orthorhombic BaGeSe3 in Cmce by r²SCAN+rVV10 -> vibrational contribution to the entropy at 50 K 39.0 J/(mol K), vibrational contribution to the entropy at 100 K 91.5 J/(mol K), vibrational contribution to the entropy at 200 K 163.5 J/(mol K), vibrational contribution to the entropy at 298 K 210.0 J/(mol K), vibrational contribution to the entropy at 600 K 295.0 J/(mol K), vibrational contribution to the entropy at 1000 K 358.5 J/(mol K)
Nb2InC MAX phase by r²SCAN -> vibrational contribution to the entropy at 50 K 7.6 J/(mol K), vibrational contribution to the entropy at 100 K 30.4 J/(mol K), vibrational contribution to the entropy at 200 K 72.4 J/(mol K), vibrational contribution to the entropy at 298 K 103.6 J/(mol K), vibrational contribution to the entropy at 600 K 166.8 J/(mol K), vibrational contribution to the entropy at 1000 K 216.0 J/(mol K)
2H-CuFeO2 by r²SCAN+U -> vibrational contribution to the entropy at 50 K 7.6 J/(mol K), vibrational contribution to the entropy at 100 K 25.2 J/(mol K), vibrational contribution to the entropy at 200 K 59.2 J/(mol K), vibrational contribution to the entropy at 298 K 88.0 J/(mol K), vibrational contribution to the entropy at 600 K 148.8 J/(mol K), vibrational contribution to the entropy at 1000 K 197.6 J/(mol K); vs expt.: CuFeO2 (hexagonal): standard entropy 88.9 J/(mol K) (298 K)
monoclinic TlHg5Cl11 in C2/m by r²SCAN+rVV10 -> vibrational contribution to the entropy at 50 K 197 J/(mol K), vibrational contribution to the entropy at 100 K 386 J/(mol K), vibrational contribution to the entropy at 200 K 632 J/(mol K), vibrational contribution to the entropy at 298 K 789 J/(mol K), vibrational contribution to the entropy at 600 K 1078 J/(mol K), vibrational contribution to the entropy at 1000 K 1294 J/(mol K)
triclinic Ag2PdIrF8 in P-1 by r²SCAN -> vibrational contribution to the entropy at 50 K 62 J/(mol K), vibrational contribution to the entropy at 100 K 144 J/(mol K), vibrational contribution to the entropy at 200 K 276 J/(mol K), vibrational contribution to the entropy at 298 K 372 J/(mol K), vibrational contribution to the entropy at 600 K 564 J/(mol K), vibrational contribution to the entropy at 1000 K 713 J/(mol K)
Ho3Ga5O12 in Ia-3d by r²SCAN -> vibrational contribution to the entropy at 50 K 22 J/(mol K), vibrational contribution to the entropy at 100 K 88 J/(mol K), vibrational contribution to the entropy at 200 K 242 J/(mol K), vibrational contribution to the entropy at 298 K 380 J/(mol K), vibrational contribution to the entropy at 600 K 678 J/(mol K), vibrational contribution to the entropy at 1000 K 920 J/(mol K)
Sr4Ru3O10 in Cmce by r²SCAN -> vibrational contribution to the entropy at 50 K 27 J/(mol K), vibrational contribution to the entropy at 100 K 105 J/(mol K), vibrational contribution to the entropy at 200 K 264 J/(mol K), vibrational contribution to the entropy at 298 K 393 J/(mol K), vibrational contribution to the entropy at 600 K 658 J/(mol K), vibrational contribution to the entropy at 1000 K 867 J/(mol K)
Li2FeBr4 in Cmmm by r²SCAN+U -> vibrational contribution to the entropy at 50 K 37.8 J/(mol K), vibrational contribution to the entropy at 100 K 105.7 J/(mol K), vibrational contribution to the entropy at 200 K 206.5 J/(mol K), vibrational contribution to the entropy at 298 K 271.6 J/(mol K), vibrational contribution to the entropy at 600 K 390.6 J/(mol K), vibrational contribution to the entropy at 1000 K 479.5 J/(mol K)